DFT results

| formula | symmetry | theory | result |
|---|---|---|---|
| MnNbRuZn | F-43m | r2SCAN | energy above hull 51 meV/atom; cohesive energy 4.55 eV/atom; states at Fermi level 0.59 per eV per atom; unenhanced Sommerfeld coefficient 5.52 mJ/(mol K²); density 8.94 g/cm³ |
| HfZrCN | R3m | r2SCAN | energy above hull 8 meV/atom; cohesive energy 7.66 eV/atom; states at Fermi level 0.23 per eV per atom; unenhanced Sommerfeld coefficient 2.20 mJ/(mol K²); density 9.97 g/cm³; formation energy with spin-orbit coupling -1.542 eV/atom |
| CuLa2O6Rh | P-1 | r2SCAN+U | energy above hull 5 meV/atom; states at Fermi level 0.14 per eV per atom; unenhanced Sommerfeld coefficient 3.3 mJ/(mol K²); density 7.21 g/cm³ |
| Al6Ga2Hf | C2/m | r2SCAN | energy above hull 87 meV/atom; cohesive energy 3.85 eV/atom; states at Fermi level 0.35 per eV per atom; unenhanced Sommerfeld coefficient 7.38 mJ/(mol K²); density 5.30 g/cm³; formation energy with spin-orbit coupling -0.113 eV/atom |
| AlFe6Sn | P4/mmm | r2SCAN | energy above hull 86 meV/atom; cohesive energy 4.37 eV/atom; states at Fermi level 0.50 per eV per atom; unenhanced Sommerfeld coefficient 9.44 mJ/(mol K²); density 7.69 g/cm³; formation energy with spin-orbit coupling -0.017 eV/atom |
| PdSc2 | Pnma | r2SCAN | energy above hull 16 meV/atom; cohesive energy 4.70 eV/atom; states at Fermi level 1.07 per eV per atom; unenhanced Sommerfeld coefficient 7.59 mJ/(mol K²); density 5.31 g/cm³ |
| Au4Ga2Mg3 | C2/m | r2SCAN | energy above hull 35 meV/atom; cohesive energy 3.17 eV/atom; states at Fermi level 0.27 per eV per atom; unenhanced Sommerfeld coefficient 5.67 mJ/(mol K²); density 10.29 g/cm³; formation energy with spin-orbit coupling -0.462 eV/atom |
| Sc8AgTe3 | Pm | r2SCAN | energy above hull 6 meV/atom; cohesive energy 4.23 eV/atom; states at Fermi level 0.89 per eV per atom; unenhanced Sommerfeld coefficient 25.3 mJ/(mol K²); density 4.98 g/cm³; formation energy with spin-orbit coupling -0.732 eV/atom |
| Ca6IrZn2 | P21/c | r2SCAN | energy above hull 71 meV/atom; cohesive energy 2.70 eV/atom; states at Fermi level 0.64 per eV per atom; unenhanced Sommerfeld coefficient 13.50 mJ/(mol K²); density 3.31 g/cm³; formation energy with spin-orbit coupling -0.180 eV/atom |
| Nb2P2V3 | C2/m | r2SCAN | energy above hull 76 meV/atom; cohesive energy 5.61 eV/atom; states at Fermi level 0.77 per eV per atom; unenhanced Sommerfeld coefficient 12.60 mJ/(mol K²); density 6.74 g/cm³ |
| Zr4CoZn | P4/mcc | r2SCAN | energy above hull 46 meV/atom; cohesive energy 4.99 eV/atom; states at Fermi level 1.31 per eV per atom; unenhanced Sommerfeld coefficient 18.48 mJ/(mol K²); density 7.03 g/cm³ |
| AlOSc2Y | P4/mmm | r2SCAN | energy above hull 27 meV/atom; cohesive energy 5.24 eV/atom; states at Fermi level 0.74 per eV per atom; unenhanced Sommerfeld coefficient 8.70 mJ/(mol K²); density 4.04 g/cm³ |